Calculated properties

1. Al6PAs5 (C222), under biaxial strain of +1.5% in the (001) plane: DFT-r2SCAN lowest optical phonon at the zone centre (negative if imaginary) 100.9 cm⁻¹, mean lattice thermal conductivity at 300 K 52.37 W/(m K), mean lattice thermal conductivity at 300 K with a single isotope of each element 52.37 W/(m K)
2. MnInSn (I4mm): MACE-MPA-0 (machine-learned potential) lowest optical phonon at the zone centre (negative if imaginary) 59.97 cm⁻¹
3. InI (Cmcm): DFT-PBEsol lowest optical phonon at the zone centre (negative if imaginary) 23.55 cm⁻¹
4. InCuSb (F-43m): BEEF-vdW lowest optical phonon at the zone centre (negative if imaginary) 90.47 cm⁻¹